Computed values

Within r²SCAN + spin-orbit coupling, WFe2B4 (Immm) is found to have a μ_orb of Fe (spins ∥ a) of 0.031 μB.

Within r²SCAN, EuAuCd (Pnma) is found to have an unscreened intraband plasma energy of 2.53 eV, a minimum unscreened ħω_p over polarizations of 2.19 eV, an energy of the lowest-lying plasmon of 8.58 eV, a localised surface plasmon Q factor (−ε1/ε2) for 633 nm light of 0.52, a fraction of incident sunlight absorbed by an opaque specimen of 37 % and a visible light transmission (VLT) through a 10 nm film of 32 %.

The (114) surface of Rb2CoF4 (I4/mmm) (ending in RbF over half a plane of F and Co, from the bulk band edges) was studied in r²SCAN+U, where its E_vac − E_CBM equals 1.28 eV.

Sr5Si2N6 (C2/m) was studied in r²SCAN, where its calculated smallest direct gap equals 2.43 eV.